At the PBEsol level, Ag5Pd in #65 shows a volume of 16.2 Å³ per atom.
At the r2SCAN level, Co2CeP2 in #139 shows a volume of 14.3 Å³ per atom.
According to r2SCAN+D3(BJ), PtN2O2 in #166 ((0001) biaxial strain, ε = +1.5%) has a lowest optical phonon at the zone centre (negative if imaginary) of 61.94 cm⁻¹.
At the HSE06 level, Fe2Ba3O7 in #139 shows a calculated band gap of 0.00 eV.
At the PET-OMat-S (machine-learned potential) level, Mg4SSe3 in #31 shows a volume of 25.9 Å³ per atom.
According to r2SCAN, Ta3TiN6 in #63 has a volume of 12.3 Å³ per atom.
According to r2SCAN+rVV10, C11H12N4S2 in #2 has a hole mass (at 16° from b) of 1.4 m_e, a hole mass (at 21° from [10−1]) of 4.3 m_e and a hole mass (at 8° from [1−11]) of 15 m_e.
According to r2SCAN+U+rVV10, SnCoNiO5 in #2 has a volume of 11.5 Å³ per atom.